r2SCAN+rVV10 gives copper rhenium chloride (Cu2ReCl6) (space group P-3) a mean atomic volume of 21.4 Å³/atom.

r2SCAN gives copper niobium vanadium sulfide (Cu15Nb2V3S20) (space group P-42m) a mean atomic volume of 19.9 Å³/atom.

r2SCAN gives TaV3CN (space group Cm) a mean atomic volume of 11.4 Å³/atom.

rev-vdW-DF2 gives TiMo3S2Se6 (space group P3m1) a mean atomic volume of 20.1 Å³/atom.